Simulation summary

We ran r2SCAN on Sr5Cu2O8 (I4/mmm) and found that its conventional cell volume is 424.2 Å³ and its number of formula units Z is 2.
When V$_3$Fe$_2$O$_8$ (#36) is calculated with r2SCAN+U, the conventional cell volume is 554.8 Å³ and the number of atoms in the cell is 52.
We ran PBEsol on NaHP$_2$O$_6$ (#155) and found that its unit cell volume (hexagonal axes) is 219.3 Å³, its number of formula units Z is 3 and its volume per atom is 7.310 Å³.
When TiPdSi (P-62m) is calculated with r2SCAN, the unit-cell volume is 132.8 Å³ and the number of atoms in the cell is 9.
When A15 Mo$_3$Si (#223) is calculated with PET-OMat-S (machine-learned potential), the unit cell volume is 117.9 Å³ and the number of atoms in the cell is 8.
We ran SCAN on Ca$_3$Se$_2$Te (#164) and found that its conventional cell volume (6 atoms) is 169.0 Å³.
When LiHNb$_2$O$_6$ (#146) is calculated with PET-OMAD-S (machine-learned potential), the cell volume (hexagonal axes, Z = 3) is 287.4 Å³ and the volume per atom is 9.579 Å³.
When HgMg$_5$S$_2$Se$_2$Te$_2$ (#1) is calculated with vdW-DF3-opt1, the unit-cell volume is 329.6 Å³ and the number of formula units Z is 1.
When Al$_2$InAs$_3$ (#119) is calculated with PET-OMat-S (machine-learned potential), the unit cell volume (Z = 2) is 304.7 Å³.
We ran PBEsol+U on TiHfSrBaO$_6$ (#216) and found that its unit-cell volume is 527.4 Å³ and its number of formula units Z is 4.
When CdAuNi$_2$ (#123) is calculated with BEEF-vdW, the unit cell volume is 60.58 Å³ and the number of atoms in the cell is 4.
We ran PBE+U on Sr2InFeO5 (Ima2) and found that its volume of the unit cell is 527.8 Å³, its number of formula units Z is 4 and its volume per atom is 14.66 Å³.